{"compound": "tetragonal BaMg2Ni3", "space_group": "P4/mmm, tetragonal", "method": "HSE06", "conventional cell volume [Å³]": 105.0, "number of formula units Z": 1}
{"compound": "cubic KBF4", "space_group": "F-43m, cubic", "method": "r2SCAN+rVV10", "conventional cell volume [Å³]": 385.4, "number of formula units Z": 4}
{"compound": "tetragonal Ba4Mg4Pb3Ge", "space_group": "I4mm, tetragonal", "method": "PBEsol", "conventional cell volume (24 atoms) [Å³]": 763.0, "volume per atom [Å³]": 31.79}
{"compound": "FeAsS", "space_group": "P21/c", "method": "PBEsol", "conventional cell volume (12 atoms) [Å³]": 166.6}
{"compound": "monoclinic Ti2WCo3Al2Ge", "space_group": "Pm, monoclinic", "method": "r2SCAN", "conventional cell volume (9 atoms) [Å³]": 121.9}
{"compound": "orthorhombic Ge8SSe6Te", "space_group": "Cmmm, orthorhombic", "method": "r2SCAN", "conventional cell volume [Å³]": 717.2, "number of formula units Z": 2}
{"compound": "tetragonal Mn2NbAl", "space_group": "P4/mmm, tetragonal", "method": "r2SCAN", "conventional cell volume [Å³]": 59.36, "number of atoms in the cell": 4, "volume per atom [Å³]": 14.84}
{"compound": "orthorhombic GdU2O6", "space_group": "Imm2, orthorhombic", "method": "r2SCAN+U", "conventional cell volume (Z = 2) [Å³]": 239.2, "volume per atom [Å³]": 13.29}
{"compound": "Ba3Mg2Cu2P4", "space_group": "P-3m1", "method": "optPBE-vdW", "conventional cell volume (Z = 1) [Å³]": 269.9}
{"compound": "trigonal Tl2Te", "space_group": "P-3m1, trigonal", "method": "r2SCAN", "conventional cell volume [Å³]": 109.1, "number of formula units Z": 1}
{"compound": "SrCuSb", "space_group": "I41md", "method": "r2SCAN+rVV10", "conventional cell volume [Å³]": 310.2, "number of formula units Z": 4, "volume per atom [Å³]": 25.85}
{"compound": "monoclinic Ni5Ge", "space_group": "C2/m, monoclinic", "method": "MACE-MPA-0 (machine-learned potential)", "conventional cell volume (12 atoms) [Å³]": 134.6}
{"compound": "NiAuTe", "space_group": "F-43m", "method": "WC", "conventional cell volume [Å³]": 223.9, "number of formula units Z": 4}
{"compound": "monoclinic Ta2Nb3As5", "space_group": "C2/m, monoclinic", "method": "r2SCAN", "conventional cell volume [Å³]": 379.8, "number of atoms in the cell": 20, "volume per atom [Å³]": 18.99}
{"compound": "tetragonal MoB", "space_group": "I4_1/amd, tetragonal", "method": "PET-OMAD-S (machine-learned potential)", "conventional cell volume (16 atoms) [Å³]": 162.6, "volume per atom [Å³]": 10.16}
{"compound": "cubic NbMo", "space_group": "Pm-3m, cubic", "method": "PBE", "conventional cell volume (2 atoms) [Å³]": 33.61, "volume per atom [Å³]": 16.81}